Computed values

B on Ge's site next to interstitial O in diamond-cubic Ge (Fd-3m) was studied in DFT-r2SCAN, where its pairing energy (isolated defects minus complex) for ($\mathrm{B_{Ge}}$–$\mathrm{O_{i}}$)′ formed from $\mathrm{B_{Ge}}$′ + $\mathrm{O_{i}}^{×}$ equals 0.98 eV.

Within DFT-r2SCAN, IrBe2 (Cmcm) is found to have an interband contribution to ε$_2$ at 0.5 eV of 4.8, an interband contribution to ε$_2$ at 0.75 eV of 5.0, an interband contribution to ε$_2$ at 1 eV of 6.8, an interband contribution to ε$_2$ at 1.25 eV of 11, an interband contribution to ε$_2$ at 1.5 eV of 15 and an interband contribution to ε$_2$ at 2 eV of 15.

intermetallic Nd$_3$Ni$_6$Ga$_2$ (Im$\bar{3}$m) was studied in DFT-r2SCAN, where its heat of formation equals -0.43 eV atom⁻¹.

tetragonal ErCu4Al8 (I4/mmm) was studied in DFT-r2SCAN, where its optical dielectric constant (real part, 633 nm) equals -3.7 and its imaginary relative permittivity (2nk) at 633 nm equals 34.

Within r2SCAN+rVV10, BaAgInP$_2$ (barium silver indium phosphide) (C2/m) is found to have a V$_{zz}$(Ba) of -10.9 ×10²¹ V/m², an asymmetry parameter of the electric field gradient at Ba of 0.03, a Ba quadrupolar coupling magnitude of 62.4 MHz, a highest nuclear quadrupole resonance frequency of barium of 31.2 MHz, a V$_{zz}$(Ag) of 7.38 ×10²¹ V/m² and an asymmetry parameter of the electric field gradient at Ag of 0.19.

Within DFT-r2SCAN, Co$_2$Zn$_3$Si (cobalt zinc silicide) (Fd$\bar{3}$m) is found to have a compression modulus of 155 GPa.

Within r2SCAN+rVV10, AcIn$_2$PuTe$_4$ (actinium indium plutonium telluride) (P2/m) is found to have an absolute local spin moment on Pu including SOC of 4.85 μB.

Within WC, AlGaSe$_3$ (aluminum gallium selenide) (Cc) is found to have a harmonic average of the effective mass of holes over crystal directions of 0.454 m_0.